DFT-r2SCAN run on ZrAgAu (space group No. 11) finished: mean-field ordering temperature = 220 K, Weiss temperature = 186 K
r2SCAN+U run on In2UMoO8 (space group No. 65) finished: mean-field ordering temperature = 36 K, Weiss temperature = 3.9 K
DFT-r2SCAN run on La2V2N5 (space group No. 1) finished: mean-field ordering temperature = 137 K, Weiss temperature = 35 K, spin-wave bandwidth = 120 meV, highest magnon speed = 26 km/s
DFT-r2SCAN run on orthorhombic FeGaO3 finished: mean-field ordering temperature = 794 K, Weiss temperature = -951 K, spin-wave bandwidth = 95 meV
r2SCAN+U run on Na2Mn(SeO4)2·2H2O (space group No. 14) finished: mean-field ordering temperature = 13 K, Weiss temperature = -13 K
r2SCAN+U run on Mg2NiTa2O8 (space group No. 15) finished: mean-field ordering temperature = 11 K, Weiss temperature = 11 K
r2SCAN+U+rVV10 run on VF4 (space group No. 55) finished: mean-field ordering temperature = 41 K, Weiss temperature = 41 K, spin-wave bandwidth = 43 meV, spin wave stiffness parameter D_sw = 2.3 meV Å², micromagnetic exchange stiffness = 0.02 pJ/m
r2SCAN+U run on Pb2Cu(PO4)2 (space group No. 12) finished: mean-field ordering temperature = 45 K, Weiss temperature = -46 K, spin-wave bandwidth = 23 meV, highest magnon speed = 18 km/s
DFT-r2SCAN run on Ag3F4 (space group No. 176) finished: mean-field ordering temperature = 215 K, Weiss temperature = 155 K, spin-wave bandwidth = 1650 meV
DFT-r2SCAN run on Ba6La2Fe4O15 (space group No. 9) finished: mean-field ordering temperature = 326 K, Weiss temperature = -308 K
r2SCAN+U+rVV10 run on KCu2TiCl8 (space group P-1) finished: mean-field ordering temperature = 265 K, Weiss temperature = 233 K, spin-wave bandwidth = 531 meV, highest magnon speed = 15 km/s
DFT-r2SCAN run on CaMo2O4 (space group No. 63) finished: mean-field ordering temperature = 643 K, Weiss temperature = -790 K
DFT-r2SCAN run on Ba2MnTe3 (space group No. 62) finished: mean-field ordering temperature = 110 K, Weiss temperature = -138 K, spin-wave bandwidth = 12 meV
DFT-r2SCAN run on Sc5SnSi2 (space group No. 140) finished: mean-field ordering temperature = 44 K, Weiss temperature = 41 K
DFT-r2SCAN run on Hf4Co2In4Sn (space group No. 10) finished: mean-field ordering temperature = 434 K
r2SCAN+U+rVV10 run on (NH4)2Cu(PO3F)2·2H2O (space group No. 12) finished: mean-field ordering temperature = 33 K, Weiss temperature = -33 K, spin-wave bandwidth = 17 meV, highest magnon speed = 14 km/s